DFT results

Compound; Space group; Functional; Remark; Total spin moment [μB/formula unit]
Na4IrO4; Pmmm; r2SCAN meta-GGA; -; 0.00
CaLa2VO6; R-3; PBE+U; -; 1.0
Pt2FeRe; No. 47; DFT (PBE); not the ground state; 0.00
CeCuSn; P63mc; r2SCAN meta-GGA; -; 0.00
Ru3Ca2O8; No. 166; r2SCAN meta-GGA; -; 0.00
Ti3GaN4; No. 221; r2SCAN meta-GGA; -; 0.00
Ba2IrCuO6; I4/m; DFT (PBEsol); doubtful: a missing or small moment may come from starting with too little spin, or none; 0.00
3C-RuBaO3; -; DFT (PBEsol); doubtful; 1.23
Co11Si5; No. 221; HSE06 hybrid DFT; another spin order may be lower; 11.01
elpasolite YNaCs2Br6; No. 225; HSE06 hybrid DFT; -; 0.00
Co8TaY3; No. 160; DFT (PBEsol); another spin order may be lower; 5.10
NiThSi2; No. 63; BEEF-vdW; -; 0.00
PaOCl3; P42/mnm; r2SCAN+rVV10; -; 0.00
Be5Si5C6N2; No. 156; r2SCAN meta-GGA; -; 0.00
USi; No. 62; r2SCAN meta-GGA; -; 3.39
Ni2Co3Fe; No. 2; HSE06 hybrid DFT; another spin order may be lower; 10.67
AlTlFe; No. 107; MGGAC; another spin order may be lower; 2.15
Zn3Li5NaSe3S3; No. 157; r2SCAN meta-GGA; -; 0.00
ThSbTe; No. 129; DFT (PBE); -; 0.00
NiPt6Fe; No. 123; DFT-LDA; -; 4.50
In3GaN4; Pmn21; r2SCAN+rVV10; -; 0.00
TaCu2LiO4; No. 15; HSE06 hybrid DFT; -; 0.00
Al5Fe; No. 140; r2SCAN meta-GGA; -; 0.00
AuAgBr4; No. 2; HSEsol; -; 0.00